First-principles data

## monoclinic Sn<sub>4</sub>Ge<sub>4</sub>SeS<sub>7</sub> in #4
r²SCAN results
r²SCAN mean in-plane hole mass: 0.26 mₑ